{"formula": "Co6 Fe5 Ga1", "sg": "Immm, #71", "xc": "r2SCAN", "net moment [μB per atom]": 2.07}